Calculated properties

Task: estimate the DFT (r2SCAN) result for LaYRh2Ga2 (P-3m1).
Answer: unscreened Drude plasma frequency ħω_p 4.51 eV, smallest principal value of unscreened ħω_p 3.17 eV, energy of the lowest plasmon mode 13.30 eV, −ε_1/ε_2 at 633 nm 0.11, total solar absorptance of an opaque surface 39 % and light transmittance τ_v of a 10 nm layer 27 %

Task: estimate the hybrid DFT (HSE06) result for a neutral Sr-on-Ca antisite (next to 3 Ca, 1 Sr and 12 Zn) in SrCa3Zn8 (P3m1) (36-atom cell).
Answer: average DOS within approximately ±0.4 eV of the Fermi level 0.380 states/eV per atom

Q: What does PBEsol+DMFT at 600 K with J = 0.68 eV and a fixed double counting give for MnFeB2 (Amm2) (j: 0.68, double counting: fixed, bands: pbesol, kelvin: 600)?
A: The magnetic-ion character at the poorer band edge in DMFT, set to 0 if gapless or if a wide band determines the gap is 0.00 %.

Q: What does r2SCAN+rVV10 give for C₁₂H₈AgF₃N₂O₄S (P1̄, triclinic)?
A: The average atomic basin volume of fluorine from Bader analysis is 15.1 Å3.

Task: estimate the r2SCAN+rVV10 result for K₂Sc₂Sb₂O (I4/mmm, tetragonal).
Answer: volume-specific absorption cross-section σ_abs/V of a small sphere in H₂O (400–700 nm) 9.5 μm²/μm³ and volume-specific absorption cross-section σ_abs/V of a small sphere in H₂O (700–1350 nm) 3.6 μm²/μm³

Q: What does r2SCANh give for LiNbO3-type zinc metatitanate (R3c, rhombohedral) (remark: without LO-TO splitting)?
A: The highest phonon wavenumber at q = 0 (without LO–TO splitting) is 801 1/cm.

Task: estimate the r2SCAN+rVV10 result for ordered CrGaSe₂.₅S₀.₅ (Cm, monoclinic).
Answer: magnetization M 0.60 Bohr magnetons per atom

Task: estimate the r2SCAN+rVV10 result for Sr₄BiNTe (I4mm, tetragonal).
Answer: ΔE_f -1.34 eV/atom

Q: What does r2SCAN+rVV10 give for C₃₀H₂₆MnN₄O₄S₂ (P1̄, triclinic)?
A: The n-type DOS effective mass is 7.0 mₑ, the effective DOS N_c (T = 300 K) is 4.6e+20 per cm³, the energy offset of the next same-spin conduction band is 0.02 eV, the separation between the spin-up and spin-down conduction band minima is 0.02 eV, the density of states effective mass of holes is 12 mₑ and the effective density of states for holes at T = 300 K is 1e+21 per cm³.

Q: What does r2SCAN+U shifted to the HSE06 gap give for Li₂MnSnO₄ (I4̄m2, tetragonal)?
A: The calculated absorption onset relative to the band gap is 0.51 eV, the E_onset (direct absorption, α = 10/μm) is 5.06 eV, the direct absorption coefficient at 589 nm is 0.00 per μm and the ideal solar cell efficiency for a 0.5 μm thick absorber with direct absorption only is 10.9 %.

Q: What does DFT (r2SCAN) give for Cs₃PuNb₂O₈ (P3̄m1, trigonal)?
A: The energy above the convex hull is 6 meV atom⁻¹, the E_coh is 5.67 eV/atom, the ρ_calc is 5.36 g/cc and the formation energy with SOC is -2.747 eV/atom.

Q: What does DFT (r2SCAN) give for Sr₂Rh₂As₂N (C2/m, monoclinic)?
A: The plasma frequency is 3.39 eV, the RMS Fermi velocity is 3.54 ×10⁵ m/s, the electrical resistivity times electron MFP is 16.6 ×10⁻¹⁶ Ω m², the minimum plasma frequency is 2.28 eV, the max. plasma freq. is 4.31 eV and the ρλ product along the best axis is 10.8 ×10⁻¹⁶ Ω m².

Q: What does r2SCAN+U give for MgFeF₄ (Cmmm, orthorhombic) (for T = 300 K)?
A: The third-order anharmonic force in classically sampled thermal configurations as a percent of the harmonic force is 21, the percent of heat-carrying phonon scattering due to four-phonon processes is 13 and the wave-like tunneling share of κ_L in percent is 4.

Q: What does r2SCAN+rVV10 give for CsTl2CdCl5 (I4/mcm)?
A: The barycentre of the filled part of the Cd 4d band referenced to the valence band edge E_v is -7.65 eV, the chlorine 3p occupation number per atom is 5.6 and the barycentre of the filled part of the Cl 3p band referenced to the valence band edge E_v is -1.93 eV.

Task: estimate the DFT (r2SCAN) result for CaAl₂Sb₂O₇ (R32, rhombohedral).
Answer: electron effective mass in the ab plane 0.59 mₑ

Task: estimate the DFT (r2SCAN) result for Ca13Mg2 (P-1).
Answer: elastic tensor component C45 1.3 GPa, elastic tensor component C46 2.7 GPa and elastic tensor component C56 -0.8 GPa

Task: estimate the DFT (LDA) result for Cs₂KAuF₆ (Fm3̄m, cubic) (remark: doubtful: a missing or small moment may come from starting with too little spin, or none).
Answer: lowest q = 0 optical phonon frequency ν_opt (minus sign if imaginary) -25.43 1/cm

Task: estimate the r2SCAN+rVV10 result for indium oxide bromide (Pmmn, orthorhombic).
Answer: slope of E_g versus pressure -0.4 meV/GPa, calculated dE_g/d ln V 0.01 eV, calculated change in the smallest direct energy gap per unit volumetric strain 0.29 eV and K 27.8 GPa

Task: estimate the DFT (r2SCAN) result for PdPtAl₂ (P2₁, monoclinic).
Answer: ΔE_f -1.03 eV/atom

Task: estimate the DFT-PBEsol result for TaCrGe (P6̄2m, hexagonal) (wavelength: 633, thickness: 10).
Answer: smallest principal value of ħω_p 1.51 eV, principal plasma energy ratio ħω_p,mid/ħω_p,max 0.64, R(633 nm) 51 %, −ε_1/ε_2 at 633 nm 0.00, lightness index L* 82 and colour coordinate a* -6

Q: What does rVV10 give for scandium triiodide (R3̄, rhombohedral) (under biaxial strain of +3% in the (0001) plane)?
A: The strain energy is 8.275 meV atom⁻¹ and the mean in-plane normal stress in the tension-positive convention is 1.094 GPa.

Task: estimate the rVV10 result for CB₄Cl₆O (R3m, rhombohedral) (under an applied pressure of 4.5 GPa).
Answer: lowest q = 0 optical phonon frequency ν_opt (minus sign if imaginary) 40.94 1/cm

Q: What does r2SCAN+rVV10 give for LaCuTe₂ (P2₁/c, monoclinic)?
A: The magnetization M is 0.00 Bohr magnetons per atom.

Q: What does GW (G0W0 from PBE) give for A15 trivanadium silicide (Pm3̄n, cubic)?
A: The average DOS within approximately ±0.2 eV of the Fermi level is 1.294 states/eV per atom.